Formula; Space group; Theory; Calculated whole band gap of the insulating spin [eV]
PuO3; Pm-3m; r2SCAN; 2.47
Ba2Ag5AmS6; C2/m; r2SCAN; 1.93